Q: What does r2SCAN give for Zr6IrIn2 (P-62m, hexagonal)?
A: The magnetic moment is 0.12 μB/atom.

Task: estimate the r2SCAN result for Mn7Al2Bi6 (C2/m, monoclinic).
Answer: magnetic moment 1.72 μB/atom

Q: What does r2SCAN give for Co4Pd (R-3m, rhombohedral)?
A: The magnetic moment is 1.55 μB/atom.

Q: What does HSE06 give for BaMnSb2 (P4/nmm, tetragonal) (keeping the SrMnSb2 lattice)?
A: The magnetic moment is 0.00 μB/atom.

Task: estimate the HSE06+D3 result for GeAs2Se4 (R-3m, rhombohedral).
Answer: magnetic moment 0.00 μB/atom

Q: What does r2SCAN give for ScFePd6 (P4/mmm, tetragonal)?
A: The magnetic moment is 0.55 μB/atom.

Q: What does r2SCAN give for YBiO3 (R3c, rhombohedral)?
A: The magnetic moment is 0.00 μB/atom.

Q: What does WC give for SrRuIrO6 (P312, trigonal)?
A: The magnetic moment is 0.09 μB/atom.

Q: What does r2SCAN give for La2NiTcO6 (P21/c, monoclinic)?
A: The magnetic moment is 0.00 μB/atom.

Task: estimate the PBEsol result for SrRhO3 (Imma, orthorhombic).
Answer: magnetic moment 0.17 μB/atom

Q: What does r²SCAN+rVV10 give for PbEuI4 (C2/m)?
A: The magnetic moment is 1.17 μB/atom.

Task: estimate the r2SCAN result for TiMn3Pt12 (P4/mmm).
Answer: magnetic moment 0.87 μB/atom